Calculated properties

| Crystal | Space group | System | Functional | Inelastic lifetime τ of 2 eV electrons from PBEsol-based G0W0 [fs] | Inelastic mean free path λ for electrons at 2 eV from one-shot GW with a PBEsol starting point [nm] | Hole lifetime at 2 eV (G0W0 on PBEsol) [fs] | Hole IMFP at 2 eV from PBEsol-based G0W0 [nm] | Inelastic mean free path λ for electrons at 5 eV from one-shot GW with a PBEsol starting point [nm] |
|---|---|---|---|---|---|---|---|---|
| Al2CN | P-4m2 | start: PBEsol | G₀W₀@PBEsol | 22.0 | 12.8 | 3.4 | 1.4 | 3.6 |